Calculated properties

## MnGe₂F₆ (C2/c)
r2SCAN+U results
Curie–Weiss temperature: 5.6 K

## Sr₂Au₂PAs (P6̄m2)
rSCAN results
V/N: 24.1 Å³ per atom

## cristobalite-type BAsO₄, beryllium dopant on a boron site, at the chemical potential limit most favorable to the defect
r2SCAN with HSE06 band edges results
remark: further charges may be stable
defect formation energy at the valence band maximum (q = 0): 2.35 eV
defect formation energy at the valence band maximum (q = -1): 3.98 eV

## Sn₃GeTe₄ (R3m)
Boltzmann equation in r2SCAN+rVV10 results
coherence fraction κC/(κP + κC) at 300 K in vdW-corrected r2SCAN: 7.50 %
ratio of maximum to minimum directional lattice thermal conductivity at 300 K from the Boltzmann transport equation with the r2SCAN functional: 1.05
worst-direction phonon thermal conductivity kph at 300 K (Boltzmann transport, r2SCAN): 1.96 W/m-K
mean phonon Γ/ω (r2SCAN+vdW, 300 K): 3.1 %
κl,avg (300 K, phonon BTE, r2SCAN): 2.02 W/m-K

## CsCdZnF₆ (Imma)
r²SCAN results
remark: has imaginary modes; may be too low, without LO-TO splitting
maximum phonon frequency: 529 1/cm

## (001)-oriented PtCu₅Zn₆ surface (Immm), 17.2 Å thick
SG4 results
calculated bandgap energy: 0.00 eV

## Nb₁₀Ge₆C (P3̄1m)
r²SCAN results
average Bader charge of Nb: 0.93 e
average Bader charge of Ge: -1.24 e
average Bader charge of C: -1.82 e

## interface between a-Nd₀.₆Si₀.₄O₁.₇ and 4H-SiC
dielectric-dependent PBE0 results
remark: a learned potential made the glass; 4f levels left out
calculated forbidden gap width of the dielectric: 6.52 eV

## CsLiHgTe₂ (I4̄m2)
r2SCAN+rVV10 shifted to the HSE06 gap results
long-wavelength refractive index: 2.62
ε_inf: 6.84
index of refraction n for 589 nm light: 3.02
birefringence Δn at long wavelengths: 0.015
birefringence Δn at 589 nm: 0.157
absorption threshold for vertical transitions at α = 1 μm⁻¹: 1.56 eV

## Pb2UO2(PO4)2 (P-1)
strained cells' levels (r2SCAN, without spin-orbit coupling) results
conduction-band deformation potential: 1.4 eV

## AgAlS₂ (103) (I4̄2d)/ZnSnF₆ (011̄2) (R3̄) interface
r2SCAN+rVV10 results
W_sep: 1.14 J m-2
shortest interfacial contact distance: 1.73 Å
interface dipole: 0.14 eV

## Sn (100) on BaWO₄ (101) (scheelite structure)
r2SCAN+rVV10 results
remark: this method failed a lab check: a work of adhesion's change between two substrates
W_sep: 0.41 J m-2
work of adhesion Wad (at most 2γ_metal): 0.41 J m-2
contact angle: 108 deg

## C14 HfAl₂ (P6₃/mmc), p-type transport
HSE06 + spin-orbit coupling results
Seebeck coefficient at 600 K and a carrier concentration of 1e+21 cm⁻³: 41 μV/K

## BaSn₂O₃ (C2/c)
MACE-MPA-0 (machine-learned potential) results
V/N: 22.1 Å³ per atom

## Sr₃Sc₄O₉ (R3̄m)
r²SCAN results
V/N: 13.8 Å³ per atom

## B2 PdCu (Pm3̄m), tin dopant on a copper site, substituted fraction x = 1/16
r²SCAN results
cell length a: 2.998 Å
average nearest-neighbor distance at the 8-coordinate dopant site: 2.637 Å
relative change in volume per atom: 1.815 %

## FeRu₃Ir₄ (C2/m)
r2SCAN + spin-orbit coupling results
m_orb(Fe) for M ∥ b: 0.078 μ_B

## Mo2BC (Cmcm)
r²SCAN results
high-energy cut-off of the phonon spectrum: 97 meV

## ThOsSi₃ (I4mm)
r²SCAN results
real part of the dielectric function at 633 nm: 9.7
ε2 at 633 nm: 27

## TbScSe₂ (R3̄m)
r²SCAN results
B0: 85 GPa

## B19 MoRh (Pmma)
r²SCAN results
Δa/a (%) per 1% ΔV/V: 0.30
percentage b-axis strain at 1% volumetric strain: 0.34
percent expansion of the c axis for 1% volume expansion: 0.36

## SrNi4Ga6 (P-6m2)
r²SCAN results
density of electronic states at εF: 0.34 per eV per atom

## Lu₃GeC (Cmcm)
r²SCAN results
E_f: -0.70 eV atom⁻¹

## (111)-oriented SrLaRh₄ surface (F4̄3m), terminated by Sr over 3 Rh
r²SCAN results
WF: 1.82 eV

## Sr2Ag2RuO6 (C2/m)
r²SCAN results
mean Ru spin moment together with the spin it induces in its surroundings: 1.99 μ_B

## ZnInAsTe (R3m)
r2SCAN+rVV10 results
Wulff shape flatness: 1
weighted surface energy of the Wulff shape: 0.58 J m-2
sphericity of the Wulff shape: 0.91

## Mg₂Co₃O₈ (P1̄), temp. 600 K
r2SCAN+U results
lattice heat conductivity: 8.5 W/m-K
phonon thermal conductivity of the isotopically pure crystal: 8.5 W/m-K
κph with boundary scattering for 100 nm grains: 6.5 W/m-K
phonon thermal diffusivity Dph: 2.2 mm²/s
volumetric heat capacity at constant volume: 3.87 MJ/(m³ K)
heat-capacity-weighted mean anharmonic linewidth relative to frequency (%): 2.2

## Cs₃K₂OsO₆ (C2/m)
r²SCAN results
plasma frequency: 0.36 eV
rms band velocity at the Fermi level: 0.66 ×10⁵ m/s
λ × ρ0: 276 ×10⁻¹⁶ Ω m²
minimum plasma frequency: 0.27 eV
largest intraband plasma frequency: 0.40 eV
resistivity–mean free path product along the best axis: 223 ×10⁻¹⁶ Ω m²

## PdAu₂Sn₂Sb₂ (C2/m), 121Sb nuclear gamma resonance (NGR) spectrum
r²SCAN results
Sb isomer shift relative to InSb: -1.27 mm/s
nuclear quadrupole coupling constant of antimony: -3.78 mm/s
antimony electric field gradient (Vzz): 8.63 ×10²¹ V/m²
ηQ(Sb): 0.14

## NaPm(SO₄)₂ (P2₁/m)
r²SCAN results
conduction-band density-of-states effective mass: 6.9 mₑ
Nc at 300 K: 4.6e+20 per cm³
E_CB2 − E_CB1: 0.00 eV
hole effective mass: 6.1 mₑ
hole density-of-states effective mass: 9.6 mₑ
Nv at 300 K: 7.4e+20 per cm³

## RbNaBeBr4 (P21/m)
r2SCAN+rVV10 results
number of 4p electrons per rubidium atom in filled states: 6.0
mean energy of the filled rubidium 4p states measured from the valence band edge: -9.33 eV
number of 4p electrons per bromine atom in filled states: 5.5
mean energy of the filled bromine 4p states measured from the valence band edge: -1.37 eV

## C₁₈H₁₆O₅S (P1̄)
r2SCAN+rVV10 results
number of 3p electrons per sulfur atom in filled states: 2.7
mean energy of the filled sulfur 3p states measured from the valence band edge: -4.48 eV